Computed values

defect chalcopyrite cadmium selenogallate [I-4] by r²SCAN+rVV10 → root-mean-square displacement of cadmium along the c axis at 298 K 0.134 Å, Cd RMS displacement ⊥ c at 298 K 0.119 Å, root-mean-square displacement of gallium along the c axis at 298 K 0.102 Å, Ga RMS displacement ⊥ c at 298 K 0.109 Å, root-mean-square displacement of selenium along the c axis at 298 K 0.107 Å, Se RMS displacement ⊥ c at 298 K 0.107 Å
Mn3(PO4)2 [P21/c] by r²SCAN+U → rms displacement u_rms of O along [100] at T = 298 K 0.101 Å, u_rms(O) along b at 298 K 0.099 Å, root-mean-square displacement of oxygen along the c axis at 298 K 0.099 Å
Co2Mn3O8 [Pmn21] by r²SCAN+U → rms displacement u_rms of O along [100] at T = 298 K 0.068 Å, u_rms(O) along b at 298 K 0.069 Å, root-mean-square displacement of oxygen along the c axis at 298 K 0.076 Å
orthorhombic InMgSb [Pnma] by r²SCAN+rVV10 → rms displacement u_rms of Sb along [100] at T = 298 K 0.132 Å, u_rms(Sb) along b at 298 K 0.127 Å, root-mean-square displacement of antimony along the c axis at 298 K 0.123 Å
monoclinic TaHfO3N [P21] by r2SCAN → rms displacement u_rms of Hf along [100] at T = 298 K 0.051 Å, u_rms(Hf) along b at 298 K 0.051 Å, root-mean-square displacement of hafnium along the c axis at 298 K 0.051 Å, rms displacement u_rms of Ta along [100] at T = 298 K 0.050 Å, u_rms(Ta) along b at 298 K 0.046 Å, root-mean-square displacement of tantalum along the c axis at 298 K 0.048 Å
trigonal CrInCu2O4 [P-3m1] by r²SCAN+U → root-mean-square displacement of oxygen along the c axis at 298 K 0.068 Å, O RMS displacement ⊥ c at 298 K 0.078 Å
Ca2PdNbO6 [P21/m] by r2SCAN → rms displacement u_rms of Nb along [100] at T = 298 K 0.062 Å, u_rms(Nb) along b at 298 K 0.059 Å, root-mean-square displacement of niobium along the c axis at 298 K 0.061 Å, rms displacement u_rms of O along [100] at T = 298 K 0.083 Å, u_rms(O) along b at 298 K 0.083 Å, root-mean-square displacement of oxygen along the c axis at 298 K 0.085 Å
MgSn(AsO4)2 [C2/m] by r2SCAN → rms displacement u_rms of Mg along [100] at T = 298 K 0.083 Å, u_rms(Mg) along b at 298 K 0.101 Å, root-mean-square displacement of magnesium along the c axis at 298 K 0.079 Å, rms displacement u_rms of Sn along [100] at T = 298 K 0.069 Å, u_rms(Sn) along b at 298 K 0.067 Å, root-mean-square displacement of tin along the c axis at 298 K 0.062 Å
D019 SnFe3 by r2SCAN → root-mean-square displacement of iron along the c axis at 298 K 0.080 Å, Fe RMS displacement ⊥ c at 298 K 0.095 Å, root-mean-square displacement of tin along the c axis at 298 K 0.084 Å, Sn RMS displacement ⊥ c at 298 K 0.072 Å
BaMgZnS3 [Cmcm] by r2SCAN → rms displacement u_rms of Ba along [100] at T = 298 K 0.090 Å, u_rms(Ba) along b at 298 K 0.099 Å, root-mean-square displacement of barium along the c axis at 298 K 0.146 Å, rms displacement u_rms of Mg along [100] at T = 298 K 0.108 Å, u_rms(Mg) along b at 298 K 0.124 Å, root-mean-square displacement of magnesium along the c axis at 298 K 0.097 Å